DFT results

When LaCoIrSn2 (space group P4/nmm, no. 129) is calculated with r²SCAN, the per-atom electron population of the occupied Ir(5d) states is 8.1, the normalized first moment of the occupied Ir 5d projected density of states about E_F is -2.67 eV, the per-atom electron population of the occupied Sn(5s) states is 1.4, the normalized first moment of the occupied Sn 5s projected density of states about E_F is -7.85 eV, the per-atom electron population of the occupied Sn(5p) states is 2.8 and the normalized first moment of the occupied Sn 5p projected density of states about E_F is -3.17 eV. We ran r2SCAN+U on SrCoCmO4 (space group I4mm, no. 107) and found that its per-atom electron population of the occupied Co(3d) states is 7.1, its barycentre of the filled part of the Co 3d band referenced to the valence band edge E_v is -2.73 eV, its Cm 6d PDOS per atom integrated over occupied states is 1.2, its centroid of the occupied Cm 6d PDOS (VBM set to zero) is -2.76 eV, its Cm 5f PDOS per atom integrated over occupied states is 7.1 and its centroid of the occupied Cm 5f PDOS (VBM set to zero) is -1.02 eV. When RbNaBeI4 (space group P2_1/m, no. 11) is calculated with r2SCAN+rVV10, the per-atom electron population of the occupied Rb(4p) states is 6.0, the barycentre of the filled part of the Rb 4p band referenced to the valence band edge E_v is -10.20 eV, the per-atom electron population of the occupied I(5p) states is 5.4 and the barycentre of the filled part of the I 5p band referenced to the valence band edge E_v is -1.41 eV. We ran r2SCAN+rVV10 on CsK2CdCl5 (space group Immm) and found that its per-atom electron population of the occupied Cs(5p) states is 6.0, its barycentre of the filled part of the Cs 5p band referenced to the valence band edge E_v is -6.19 eV, its per-atom electron population of the occupied K(3p) states is 6.0, its barycentre of the filled part of the K 3p band referenced to the valence band edge E_v is -11.42 eV, its per-atom electron population of the occupied Cd(4d) states is 10 and its barycentre of the filled part of the Cd 4d band referenced to the valence band edge E_v is -6.47 eV. We ran r²SCAN on LiSm2IrO6 (space group P21/c) and found that its per-atom electron population of the occupied Sm(5d) states is 1.2, its barycentre of the filled part of the Sm 5d band referenced to the valence band edge E_v is -4.03 eV, its per-atom electron population of the occupied Ir(5d) states is 6.3, its barycentre of the filled part of the Ir 5d band referenced to the valence band edge E_v is -4.58 eV, its per-atom electron population of the occupied O(2p) states is 4.9 and its barycentre of the filled part of the O 2p band referenced to the valence band edge E_v is -3.50 eV. We ran r²SCAN on Am2Sn2O7 (space group Fd-3m) and found that its per-atom electron population of the occupied Am(6d) states is 1.1, its barycentre of the filled part of the Am 6d band referenced to the valence band edge E_v is -4.69 eV, its per-atom electron population of the occupied Am(5f) states is 6.2, its barycentre of the filled part of the Am 5f band referenced to the valence band edge E_v is -0.89 eV, its per-atom electron population of the occupied Sn(5s) states is 0.6 and its barycentre of the filled part of the Sn 5s band referenced to the valence band edge E_v is -8.11 eV. When Na3BiSc2Te6 (space group C2/m, no. 12) is calculated with r2SCAN+rVV10, the per-atom electron population of the occupied Bi(6s) states is 2.0, the barycentre of the filled part of the Bi 6s band referenced to the valence band edge E_v is -10.45 eV, the per-atom electron population of the occupied Bi(6p) states is 2.5, the per-atom electron population of the occupied Sc(3d) states is 1.6, the barycentre of the filled part of the Sc 3d band referenced to the valence band edge E_v is -1.84 eV and the per-atom electron population of the occupied Te(5s) states is 1.8. We ran r2SCAN+rVV10 on ordered RbLiPS3 (space group C2/m, no. 12) and found that its per-atom electron population of the occupied Rb(4p) states is 6.0, its barycentre of the filled part of the Rb 4p band referenced to the valence band edge E_v is -10.10 eV, its per-atom electron population of the occupied P(3p) states is 2.9, its per-atom electron population of the occupied S(3p) states is 4.8 and its barycentre of the filled part of the S 3p band referenced to the valence band edge E_v is -2.03 eV. When Sr3GaSn2 (space group Pnma, no. 62) is calculated with r²SCAN, the per-atom electron population of the occupied Ga(4s) states is 1.3, the normalized first moment of the occupied Ga 4s projected density of states about E_F is -6.35 eV, the per-atom electron population of the occupied Ga(4p) states is 2.6, the normalized first moment of the occupied Ga 4p projected density of states about E_F is -2.38 eV, the per-atom electron population of the occupied Sn(5s) states is 1.6 and the normalized first moment of the occupied Sn 5s projected density of states about E_F is -6.95 eV. When RbTbZnTe3 (space group Cmcm) is calculated with r2SCAN+rVV10, the per-atom electron population of the occupied Rb(4p) states is 6.0, the barycentre of the filled part of the Rb 4p band referenced to the valence band edge E_v is -11.20 eV, the per-atom electron population of the occupied Tb(5d) states is 2.0, the per-atom electron population of the occupied Zn(3d) states is 10, the barycentre of the filled part of the Zn 3d band referenced to the valence band edge E_v is -6.98 eV and the per-atom electron population of the occupied Te(5s) states is 1.8. We ran r2SCAN+rVV10 on C5H12ClN (space group P2_1/c, no. 14) and found that its per-atom electron population of the occupied C(2p) states is 3.0, its barycentre of the filled part of the C 2p band referenced to the valence band edge E_v is -4.30 eV, its per-atom electron population of the occupied H(1s) states is 0.6, its barycentre of the filled part of the H 1s band referenced to the valence band edge E_v is -5.01 eV, its per-atom electron population of the occupied N(2p) states is 3.9 and its barycentre of the filled part of the N 2p band referenced to the valence band edge E_v is -7.25 eV. When BiHgI (space group C2/m, no. 12) is calculated with r2SCAN+rVV10, the per-atom electron population of the occupied Bi(6s) states is 1.9, the barycentre of the filled part of the Bi 6s band referenced to the valence band edge E_v is -10.25 eV, the per-atom electron population of the occupied Bi(6p) states is 3.1, the barycentre of the filled part of the Bi 6p band referenced to the valence band edge E_v is -1.90 eV, the per-atom electron population of the occupied Hg(5d) states is 10 and the barycentre of the filled part of the Hg 5d band referenced to the valence band edge E_v is -6.71 eV. When BaLaCo4As4 (space group P4/mmm, no. 123) is calculated with r²SCAN, the per-atom electron population of the occupied Ba(5p) states is 6.0, the normalized first moment of the occupied Ba 5p projected density of states about E_F is -13.91 eV, the per-atom electron population of the occupied La(5d) states is 2.3, the per-atom electron population of the occupied La(4f) states is 0.2, the normalized first moment of the occupied La 4f projected density of states about E_F is -1.99 eV and the per-atom electron population of the occupied Co(3d) states is 8.0. When Ag3PdF6 (space group P2_1/c, no. 14) is calculated with r²SCAN, the per-atom electron population of the occupied Ag(4d) states is 9.9, the barycentre of the filled part of the Ag 4d band referenced to the valence band edge E_v is -1.59 eV, the per-atom electron population of the occupied Pd(4d) states is 8.0, the barycentre of the filled part of the Pd 4d band referenced to the valence band edge E_v is -3.40 eV, the per-atom electron population of the occupied F(2p) states is 5.6 and the barycentre of the filled part of the F 2p band referenced to the valence band edge E_v is -4.76 eV. When Gd4Zn3Si5 (space group Pmm2, no. 25) is calculated with r²SCAN, the per-atom electron population of the occupied Gd(5d) states is 2.5, the normalized first moment of the occupied Gd 5d projected density of states about E_F is -2.41 eV, the per-atom electron population of the occupied Gd(4f) states is 7.0, the normalized first moment of the occupied Gd 4f projected density of states about E_F is -5.35 eV, the per-atom electron population of the occupied Zn(3d) states is 9.9 and the normalized first moment of the occupied Zn 3d projected density of states about E_F is -7.88 eV. When TiMnRu2 (space group Fm-3m, no. 225) is calculated with r²SCAN, the per-atom electron population of the occupied Ti(3d) states is 2.7, the normalized first moment of the occupied Ti 3d projected density of states about E_F is -2.49 eV, the per-atom electron population of the occupied Mn(3d) states is 5.5, the normalized first moment of the occupied Mn 3d projected density of states about E_F is -2.78 eV, the per-atom electron population of the occupied Ru(4d) states is 7.5 and the normalized first moment of the occupied Ru 4d projected density of states about E_F is -2.57 eV.